Simulation summary

The 151Eu nuclear gamma resonance (NGR) spectrum of KEuVO4 (Cmcm) was studied in r²SCAN, where its chemical isomer shift of europium with respect to EuF3 equals -10.8 mm/s, its signed quadrupole coupling constant (QCC) of Eu equals 19.10 mm/s, its europium electric field gradient (V_zz) equals 15.2 ×10²¹ V/m² and its η of the EFG at Eu equals 0.18.